Computed values

AsCsZn in C2/m, #12 | DFT-r2SCAN | volume of the unit cell 397.6 Å³ | number of atoms in the cell 12
Br2H2SSeTl4 in Pm, #6 | DFT-r2SCAN | volume of the unit cell 277.9 Å³ | number of atoms in the cell 10 | volume per atom 27.79 Å³
BrCl2Cs3 in P-6m2, #187 | PET-OMat-S (machine-learned potential) | volume of the unit cell 277.0 Å³ | number of formula units Z 1 | volume per atom 46.17 Å³
CuLuTe2 in P3m1, #156 | vdW-DF-cx | volume of the unit cell 106.6 Å³ | number of formula units Z 1
CSi3 in P-4m2, #115 | SCAN+rVV10 | volume of the unit cell 116.5 Å³ | number of atoms in the cell 8 | volume per atom 14.57 Å³
AuBaSr in P2/m, #10 | DFT-HSE06 | volume of the unit cell 284.4 Å³ | number of atoms in the cell 6
Al3As4In in P-43m, #215 | GFN1-xTB (tight binding) | volume of the unit cell (8 atoms) 181.2 Å³ | volume per atom 22.64 Å³
B16Sc7Zr in P6/mmm, #191 | DFT-r2SCAN | volume of the unit cell 241.9 Å³ | number of atoms in the cell 24
Au4InPd7 in P-43m, #215 | DFT-r2SCAN | volume of the unit cell (Z = 1) 232.6 Å³ | volume per atom 19.38 Å³
Ac3Pd4 in R-3, #148 | DFT-r2SCAN | volume of the unit cell (hexagonal axes) 1082 Å³ | number of formula units Z 6 | volume per atom 25.77 Å³
InSe2Y in R-3m, #166 | r²SCAN+rVV10 | volume of the unit cell (hexagonal axes, Z = 3) 336.4 Å³ | volume per atom 28.03 Å³
I4STl6 in P4/mnc, #128 | DFT-HSE06 | volume of the unit cell 891.0 Å³ | number of atoms in the cell 22